With DFT-PBE, we obtain for Ir1 La2 Si2 [Fdd2, no. 43] a unit-cell volume of 880.0 Å³ and a number of atoms in the cell of 40.